Calculated properties

Crystal, Space group, Functional, Remark, Result
AlCuCoIr, F-43m, vdW-DF, another spin order may be lower, magnetic moment 1.08 μB per formula unit
W3Ti2C2N3, P3m1, DFT-HSE06, another spin order may be lower, total spin moment per formula unit 1.48 μB